First-principles data

r2SCAN predicts that a Fᵢ center in In₄As₃P in Pmm2 has an excess volume of the cell with one added F atom over the pristine cell of 2.5 Å³ and a ΔM_tot of the cell on adding one F atom of 0.00 Bohr magnetons.